DFT results

Calculations on strontium lithium oxide (SrLi2O2) [I41/amd] with rigid-ion Morse (force field) yield a unit cell volume (Z = 4) of 277.5 Å³. With r2SCAN, we obtain for calcium cadmium hydride (CaCdH) [Cmcm] a unit cell volume (Z = 4) of 246.4 Å³. With PBEsol, we obtain for Ge4Si3 [R3m] a unit cell volume (hexagonal axes, 42 atoms) of 902.0 Å³. Calculations on rhodium with PBE yield a unit cell volume (4 atoms) of 56.62 Å³. Calculations on strontium calcium titanium oxide (SrCa3Ti4O12) [Pm] with HSE06 yield a unit cell volume (20 atoms) of 226.0 Å³. Calculations on scandium copper selenide (ScCuSe2) [C2/m] with r2SCAN yield a unit cell volume (16 atoms) of 332.1 Å³ and a volume per atom of 20.76 Å³. With r2SCAN+U, we obtain for NiMn2B2O6 [Pnnm] a unit cell volume (22 atoms) of 223.1 Å³ and a volume per atom of 10.14 Å³. Calculations on CoFe [Fd-3m] with MEAM (force field) yield a unit cell volume (32 atoms) of 366.0 Å³ and a volume per atom of 11.44 Å³. Calculations on zirconium molybdenum nitride (ZrMoN2) [P-6m2] with SevenNet-0 (machine-learned potential) yield a unit cell volume (4 atoms) of 52.39 Å³. With r2SCAN, we obtain for scandium nickel antimonide (ScNi2Sb2) [P4/nmm] a unit cell volume (10 atoms) of 187.2 Å³. With PET-OMat-S (machine-learned potential), we obtain for ZnY4Se7 [Cm] a unit cell volume of 601.3 Å³ and a number of formula units Z of 2. Calculations on BaH2S4 [P21] with rev-vdW-DF2 yield a unit cell volume (Z = 2) of 283.6 Å³. Calculations on Cd3GeAs2S2 [P-4m2] with r2SCAN yield a unit cell volume (Z = 1) of 203.1 Å³. Calculations on Ba2SeSO6 [Pm] with MACE-MPA-0+D3(BJ) (machine-learned potential) yield a unit cell volume (Z = 1) of 172.3 Å³. Calculations on Ga5In2P5Sb2 [R3m] with PET-OMAD-S (machine-learned potential) yield a unit cell volume (hexagonal axes) of 1003 Å³ and a number of formula units Z of 3. With r2SCAN, we obtain for EuBi2O4Br [P4/mmm] a unit cell volume of 142.2 Å³ and a number of atoms in the cell of 8. With PBEsol, we obtain for intermetallic BaIrPb [P4/nmm] a unit cell volume of 170.5 Å³ and a number of formula units Z of 2. With PET-OMat-S+D3(BJ) (machine-learned potential), we obtain for TiZr2S4Se2 [Cm] a unit cell volume of 387.1 Å³ and a number of formula units Z of 2. With PET-MAD-S 1.6 (machine-learned potential), we obtain for aluminum antimonide a unit cell volume (8 atoms) of 236.5 Å³. Calculations on Pb2AlTaO6 [Fm-3m] with GAM yield a unit cell volume of 503.3 Å³ and a number of atoms in the cell of 40. Calculations on intermetallic MoRu3Al2 [P4/mmm] with rSCAN yield a unit cell volume (6 atoms) of 82.48 Å³. With r2SCAN, we obtain for intermetallic Sc2Ni9Ga [P4/mmm] (remark: doubtful) a unit cell volume of 143.4 Å³, a number of atoms in the cell of 12 and a volume per atom of 11.95 Å³. With r2SCAN+U, we obtain for Cu3Ca2Ra2Tl2O10 [Imm2] a unit cell volume of 556.7 Å³, a number of formula units Z of 2 and a volume per atom of 14.65 Å³. Calculations on Cd4S2SeTe [I-42m] with r2SCAN yield a unit cell volume of 913.0 Å³ and a number of formula units Z of 4. With PET-OMat-S+D3(BJ) (machine-learned potential), we obtain for Sn3N4 [P31c] a unit cell volume (Z = 4) of 476.8 Å³ and a volume per atom of 17.03 Å³. With r2SCAN, we obtain for lithium molybdenum oxide (Li4MoO5) [P-1] a unit cell volume (20 atoms) of 175.8 Å³. With r2SCAN, we obtain for magnesium thorium sulfide (Mg2ThS4) [Imma] a unit cell volume of 677.6 Å³ and a number of atoms in the cell of 28. Calculations on TlInS2 [C2/c] with r2SCAN+rVV10 yield a unit cell volume (Z = 16) of 1727 Å³ and a volume per atom of 26.98 Å³. With GFN1-xTB (tight binding), we obtain for PbSi3C2Ge2 [P3m1] a unit cell volume (Z = 1) of 138.6 Å³. With r2SCAN+rVV10, we obtain for Rb5NaAs2 [P63/mmc] a unit cell volume of 660.6 Å³, a number of formula units Z of 2 and a volume per atom of 41.29 Å³. With rVV10, we obtain for manganese iridium oxide (MnIrO4) [P2/m] a unit cell volume of 69.03 Å³, a number of atoms in the cell of 6 and a volume per atom of 11.51 Å³. With Stillinger-Weber (force field), we obtain for HgCd4S2Se3 [R3m] a unit cell volume (hexagonal axes) of 798.1 Å³ and a number of formula units Z of 3.